{"formula": "sodium hydride (NaH)", "sg": "Fm-3m", "xc": "r2SCAN+rVV10", "net moment [μB/formula unit]": 0.00}
{"formula": "CoPdCu₂N", "sg": "P4/mmm", "xc": "AM05", "remark": "another spin order may be lower", "net moment [μB/formula unit]": 1.40}
{"formula": "Ca₂NiMoO₆", "sg": "Cmc2₁", "xc": "r2SCAN+U", "net moment [μB/formula unit]": 0.00}
{"formula": "actinium oxychloride (AcOCl)", "sg": "P4/nmm", "xc": "DFT-r2SCAN", "net moment [μB/formula unit]": 0.00}
{"formula": "FeCoPd4Ni10", "sg": "C2/m", "xc": "DFT-PBEsol", "remark": "another spin order may be lower", "net moment [μB/formula unit]": 11.78}
{"formula": "D019 NbCo₃", "xc": "DFT-r2SCAN", "net moment [μB/formula unit]": 0.00}
{"formula": "Pd₃Ni", "sg": "I4/mmm", "xc": "PBEsol+SOC", "net moment [μB/formula unit]": 1.70}
{"formula": "Al2IrO6", "sg": "P42/mnm", "xc": "DFT-r2SCAN", "net moment [μB/formula unit]": 0.00}
{"formula": "AlVO₃", "sg": "P-1", "xc": "r2SCAN+U", "net moment [μB/formula unit]": 0.00}
{"formula": "skutterudite CeFe₄P₁₂", "xc": "DFT-r2SCAN", "net moment [μB/formula unit]": 0.00}
{"formula": "Rb₃KBa₄Ti₄Nb₄O₂₄", "sg": "Cm", "xc": "DFT-r2SCAN", "net moment [μB/formula unit]": 0.00}
{"formula": "Cr₂Nb₂Si₂N₇", "sg": "P-3m1", "xc": "DFT-r2SCAN", "net moment [μB/formula unit]": 0.00}